First-principles data

zincblende GaAs, (Zn_Ga + Mg_Ga) complex | HSE06 (remark: Mg_Ga–Zn_Ga(-1) may not be converged; shallow levels aren't counted) | most positive stable net charge: -1 e
2H-WS2 (space group P6_3/mmc), (V_W + Mo_W) complex | HSE06 (remark: shallow levels aren't counted) | most positive stable net charge: 0 e
hexagonal BN, (Be_B + Be_B) complex | HSE06 (remark: shallow levels aren't counted) | most positive stable net charge: 1 e | lowest stable net charge: -2 e
diamond cubic Si (space group Fd-3m), N on Si's site next to Se on Si's site | HSE06 (remark: shallow levels aren't counted) | most positive stable net charge: 1 e | lowest stable net charge: 0 e
beta-Ga2O3 (space group C2/m), Mg on Ga's site next to a vacancy of O | HSE06 (remark: shallow levels aren't counted) | most positive stable net charge: 1 e | lowest stable net charge: -1 e
3C-SiC (space group F-43m), Al on Si's site next to a vacancy of Si | HSE06 (remark: Al_Si–v_Si(+1) can rearrange into a lower defect; Al_Si–v_Si can rearrange into a lower defect; shallow levels aren't counted) | most positive stable net charge: 1 e
C (space group Fd-3m), (V_C + O_C) complex | HSE06 (remark: shallow levels aren't counted) | most positive stable net charge: 2 e | lowest stable net charge: -2 e
wurtzite GaN (space group P63mc), N vacancy | HSE06 (remark: shallow levels aren't counted) | most positive stable net charge: 3 e | lowest stable net charge: 0 e
bixbyite In2O3 (space group Ia-3), Sn on In's site next to interstitial F | HSE06 (remark: Sn_In–F_i(+1) is lower with its parts further apart; shallow levels aren't counted) | most positive stable net charge: 1 e
cuprite (Cu2O), Cl_O | HSE06 (remark: shallow levels aren't counted) | most positive stable net charge: 1 e